DFT results

Formula; Symmetry; Method; Energy of cohesion [eV atom⁻¹]; ρ [g/cc]
MnFeGa12; Pm; DFT-r2SCAN; 2.98; 6.57